kagome Fe3Sn2 was studied in r2SCAN meta-GGA, where its Fe 3d partial density of states at the Fermi level per eV per Fe atom equals 0.61, its Sn 5s partial density of states at the Fermi level per eV per Sn atom equals 0.048 and its Sn 5p partial density of states at the Fermi level per eV per Sn atom equals 0.29.
Within r²SCAN shifted to the HSE06 gap, TbZnB5O10 (P21/c) is found to have a n (λ = 589 nm, E at 11° to a) of 1.73, a refractive index at 589 nm for light polarized along b of 1.75 and a principal refractive index at 589 nm (axis inclined 52° to c) of 1.76.
TaNiRhZn (F-43m, No. 216) was studied in r2SCAN meta-GGA, where its ⟨q_Bader⟩(Ta) equals 1.38 e, its ⟨q_Bader⟩(Ni) equals -0.43 e, its ⟨q_Bader⟩(Rh) equals -1.15 e and its ⟨q_Bader⟩(Zn) equals 0.21 e.
F_{i}× in Al4N3P (Pm, No. 6) (32-atom cell) was studied in MGGAC, where its calculated E_gap (HOMO-LUMO) equals 0.000 eV.
Within r2SCAN meta-GGA, K3SrAm2O6 (C2/m) is found to have a spin polarization of the current of 100 %.
KPtIr2O6 (Cmmm, No. 65) was studied in GGA-PBEsol, where its formation energy per atom equals -0.93 eV atom⁻¹.
Within HSE06 hybrid DFT, Cd2HgSeTe2 (Cm) (+3.38% shear strain between [001] and [010]) (remark: without LO-TO splitting) is found to have a highest phonon wavenumber at q = 0 (without LO–TO splitting) of 172 cm^-1.
kukharenkoite-(Ce) (Ba2Ce(CO3)3F) was studied in r²SCAN+U, where its stiffness coefficient c46 equals -7.9 GPa.